Computed values

NaCl-type SrS by PET-OMat-S (machine-learned potential) => unit cell volume (8 atoms) 222.8 Å³, volume per atom 27.85 Å³
cubic MgO in Fm-3m, no. 225 by PBE+D3(BJ) => cell volume V (Z = 4) 76.24 Å³
trigonal CuLuSe2 in P3m1, no. 156 by r2SCAN+SOC => unit-cell volume 106.1 Å³, number of atoms in the cell 4, volume per atom 26.51 Å³
triclinic InGa7O12 in P-1, no. 2 by r2SCANh => cell volume V 433.2 Å³, number of formula units Z 2
monoclinic SiGe5C4 in Cm, no. 8 by PET-OMAD-S (machine-learned potential) => unit cell volume 268.8 Å³, number of atoms in the cell 20
CaIn2O4 in Fd-3m by HSE06 => unit cell volume (56 atoms) 795.8 Å³, volume per atom 14.21 Å³
orthorhombic TaNb2WTe8 in Imm2, no. 44 by r2SCAN+rVV10 => conventional cell volume (Z = 2) 637.4 Å³, volume per atom 26.56 Å³
Be4HgTe5 in I-4m2 by r2SCAN => unit-cell volume (Z = 2) 499.5 Å³